r2SCAN gives GaCoPt<sub>2</sub> (P2/m) a unit cell volume (Z = 2) of 112.2 Å³.
r2SCAN predicts that CsYSe<sub>2</sub>O<sub>8</sub> (P-3) has a unit cell volume of 230.2 Å³, a number of atoms in the cell of 12 and a volume per atom of 19.18 Å³.